Simulation summary

monoclinic Sb2STe2 (space group No. 10)
functional: HLE17
median energy of optical transitions: 2.057 eV